DFT results

Task: estimate the DFT (r2SCAN) result for Sc3MnC4 [Immm, no. 71].
Answer: shear modulus μ 133 GPa, Young's modulus (Y) 315 GPa, Poisson's ratio 0.19, mass density 4.33 g/cm³, bulk modulus 167 GPa and universal anisotropy index (5G_V/G_R + K_V/K_R − 6) 0.09

Task: estimate the DFT (r2SCAN) result for FeGaAl [I4mm, no. 107].
Answer: shear modulus μ 97.5 GPa, Young's modulus (Y) 231 GPa, Poisson's ratio 0.19, mass density 6.53 g/cm³, bulk modulus 123 GPa and universal anisotropy index (5G_V/G_R + K_V/K_R − 6) 0.82